orthorhombic Ho2NiSn6 in Cmmm, orthorhombic by r2SCAN -> EFG tensor eigenvalue Vzz for Ni -2.39 ×10²¹ V/m², Ni-site field-gradient asymmetry parameter 0.04, Ni quadrupolar coupling magnitude 9.35 MHz, highest Ni NQR frequency 4.68 MHz